{"compound": "TlTbTe2 (thallium terbium telluride)", "space_group": "R-3m", "method": "r²SCAN+rVV10", "11 component of the elastic stiffness tensor in Voigt notation [GPa]": 65.2, "12 component of the elastic stiffness tensor in Voigt notation [GPa]": 17.3, "13 component of the elastic stiffness tensor in Voigt notation [GPa]": 25.6, "33 component of the elastic stiffness tensor in Voigt notation [GPa]": 58.7, "44 component of the elastic stiffness tensor in Voigt notation [GPa]": 30.1, "14 component of the elastic stiffness tensor in Voigt notation [GPa]": 13.1}
{"compound": "WNCl3", "space_group": "P-1", "method": "r²SCAN", "r2SCAN-calculated gap in the absence of spin-orbit effects [eV]": 2.07}
{"compound": "intermetallic Hf4TiRh5", "space_group": "P4/mmm", "method": "r²SCAN", "mean net atomic charge of Hf from Bader analysis [e]": 1.60, "mean net atomic charge of Ti from Bader analysis [e]": 1.46, "mean net atomic charge of Rh from Bader analysis [e]": -1.57}
{"compound": "perovskite iron titanium trioxide", "space_group": "Pnma", "method": "r²SCAN+U", "magnetic moment [μB per atom]": 0.00}
{"compound": "Ag11CuSn3Sb (silver copper tin antimonide)", "space_group": "Pmm2", "system": "Cd incorporated on the Ag sublattice (Cd_Ag) (site 6 of 6), 1 in 22", "method": "HSE12s", "density of states within about 0.4 eV of the Fermi energy [states/eV per atom]": 0.220}
{"compound": "Y2Si(PO4)2(P2O7)", "space_group": "P21212", "method": "r²SCAN", "n (E ∥ a)": 1.571, "index of refraction for b-polarized light": 1.585, "refractive index nc (E ∥ c)": 1.597}
{"compound": "Pb2O3", "space_group": "P21/c", "method": "HSE06", "calculated minimum direct energy gap [eV]": 2.17, "calculated fundamental gap including spin–orbit effects [eV]": 1.97, "calculated Eg^dir (with SOC) [eV]": 2.14}
{"compound": "elemental sulfur", "space_group": "Cmme", "method": "rVV10", "remark": "doubtful: it relaxed to a cell whose proportions differ from the given one's by over 8%", "softest optical mode frequency at q = 0 (negative if unstable) [1/cm]": 75.16}
{"compound": "Ag2TeS", "space_group": "Cmc21", "method": "HSE06", "calculated fundamental gap including spin–orbit effects [eV]": 0.00}
{"compound": "Hf5Sb3As", "space_group": "P63/mcm", "method": "r²SCAN", "K0 [GPa]": 127}
{"compound": "Gd2W2O9 (gadolinium tungsten oxide)", "space_group": "P-1", "method": "r²SCAN shifted to the HSE06 gap", "direct absorption onset at α = 1 μm⁻¹ [eV]": 4.69, "calculated onset energy in excess of the band gap Eg [eV]": 0.20, "direct absorption onset at α = 10 μm⁻¹ [eV]": 5.13, "α_dir(589 nm) [per μm]": 0.00, "theoretical maximum power conversion efficiency of a 0.5 μm thick solar cell from direct absorption [%]": 0.0}
{"compound": "intermetallic ScTiAg4", "space_group": "P4/mmm", "method": "r²SCAN", "11 component of the elastic stiffness tensor in Voigt notation [GPa]": 124, "12 component of the elastic stiffness tensor in Voigt notation [GPa]": 118, "13 component of the elastic stiffness tensor in Voigt notation [GPa]": 79.0, "33 component of the elastic stiffness tensor in Voigt notation [GPa]": 176, "44 component of the elastic stiffness tensor in Voigt notation [GPa]": 58.5, "66 component of the elastic stiffness tensor in Voigt notation [GPa]": 93.1}
{"compound": "Mg4In3Bi2", "space_group": "P-1", "method": "r²SCAN+rVV10", "CIELAB lightness L*": 90, "CIE a*": 1, "color parameter b*": 1, "chroma C*": 1}
{"compound": "CsRbAgP (cesium rubidium silver phosphide)", "space_group": "P21/m", "method": "r²SCAN+rVV10 shifted to the HSE06 gap", "refractive index for 589 nm light polarised at an angle of 36° to the a-axis": 2.53, "refractive index at 589 nm at 53° to the c axis": 3.13, "refractive index along the b axis at 589 nm": 3.53}
{"compound": "WTeSe", "space_group": "P-3m1", "method": "r²SCAN+rVV10", "volumetric mass density [g/cc]": 9.17, "energy relative to competing phases [meV per atom]": 59, "cohesive energy per atom [eV/atom]": 4.84}
{"compound": "Ba2AuSb2 (barium gold antimonide)", "space_group": "C2/m", "method": "r²SCAN+rVV10", "Ba 5p electron count per atom (filled states)": 6.0, "mean energy of the filled barium 5p states measured from the Fermi level [eV]": -14.16, "Au 5d electron count per atom (filled states)": 9.8, "mean energy of the filled gold 5d states measured from the Fermi level [eV]": -5.11, "Sb 5s electron count per atom (filled states)": 1.8, "mean energy of the filled antimony 5s states measured from the Fermi level [eV]": -9.41}
{"compound": "aluminum fluoride (01-12) on top of dicalcium stannide (100)", "method": "r²SCAN+rVV10", "work of separation per unit area [J/m2]": 0.68, "closest atomic contact across the interface [Å]": 2.18, "potential step due to the interface dipole [eV]": 0.98}
{"compound": "Na2TlGaSe4", "space_group": "I-42m", "method": "r²SCAN+rVV10", "hole eff. mass (ab plane) [m0]": 0.60, "c-axis hole effective mass [m0]": 2.0}
{"compound": "intermetallic VPd5", "space_group": "Cmmm", "method": "HSE06", "density of states within about 0.2 eV of the Fermi energy [states/eV per atom]": 0.449, "near-EF spin polarization [%]": 34.93, "highest spin magnetic moment among all atomic sites [μ_B]": 1.984}
{"compound": "YGeNO2", "space_group": "Imma", "method": "PBEsol", "softest optical mode frequency at q = 0 (negative if unstable) [1/cm]": -58.67, "mean high-frequency relative permittivity": 6.204, "directionally averaged long-wavelength refractive index": 2.491}
{"compound": "intermetallic V4MoAl", "space_group": "P4/mmm", "system": "at 6 GPa", "method": "PBEsol", "remark": "without LO-TO splitting", "top zone-centre optical mode [1/cm]": 367}
{"compound": "SrCa", "space_group": "P4/nmm", "method": "r²SCAN", "Sr 4d partial density of states at the Fermi level per eV per Sr atom": 0.76, "Ca 3d partial density of states at the Fermi level per eV per Ca atom": 0.49}
{"compound": "ErAgSi (erbium silver silicide)", "space_group": "P-62m", "method": "r²SCAN", "CIELAB lightness L*": 74, "CIE a*": 0.00, "color parameter b*": -1, "chroma C*": 1}
{"compound": "intermetallic Ca3Cu4Zn4", "space_group": "Immm", "method": "r²SCAN", "ρλ product along the least favorable axis [×10⁻¹⁶ Ω m²]": 13.5}
{"compound": "CeLuCu2O2Te2", "space_group": "P4mm", "method": "r²SCAN", "magnetic moment [μB per atom]": 0.12}
{"compound": "K4ZrTe4", "space_group": "P42/nmc", "method": "r²SCAN+rVV10", "Zr quadrupolar coupling constant CQ (absolute value) [MHz]": 5.52, "highest NQR transition frequency for Zr [MHz]": 1.66, "principal component of the electric field gradient at the tellurium site [×10²¹ V/m²]": 2.97, "Te quadrupolar asymmetry parameter ηQ": 0.88}
{"compound": "ilmenite potassium metaantimonate", "system": "at 300 K", "method": "r²SCAN", "median mean free path of heat-carrying phonons [nm]": 37, "κ-weighted median phonon speed [km/s]": 3.1, "thermal-conductivity-weighted median phonon lifetime [ps]": 12}
{"compound": "wurtzite GaN", "space_group": "P63mc", "system": "B on Ga's site next to Be on Ga's site", "method": "HSE06", "remark": "shallow levels aren't counted", "maximum stable charge [e]": 0, "min. stable charge state [e]": -1}
{"compound": "intermetallic Hf2CuIn", "space_group": "I4/mmm", "method": "r²SCAN+rVV10", "remark": "doubtful: it includes the strain energy of another functional's geometry", "ΔEf [eV/atom]": -0.21}
{"compound": "orthorhombic platinum monosilicide", "space_group": "Pnma", "method": "PBEsol", "density of states within about 0.2 eV of the Fermi energy [states/eV per atom]": 0.225, "shear modulus (VRH average) [GPa]": 76.17, "Young's modulus (Voigt–Reuss–Hill average) [GPa]": 202.4, "Poisson's ratio (Voigt–Reuss–Hill average)": 0.329, "polycrystalline longitudinal sound velocity [km/s]": 4.897, "polycrystalline transverse sound velocity [km/s]": 2.474}
{"compound": "barium orthostannate (001) on top of lead sulfide (100)", "method": "r²SCAN+rVV10", "work of separation per unit area [J/m2]": 0.88, "closest atomic contact across the interface [Å]": 2.69, "potential step due to the interface dipole [eV]": -2.06}
{"compound": "Ca2Pd3AuIn2", "space_group": "P3m1", "method": "r²SCAN", "closest Pd–In contact distance [Å]": 2.74, "closest Au–In contact distance [Å]": 2.84, "closest Ca–Pd contact distance [Å]": 2.96}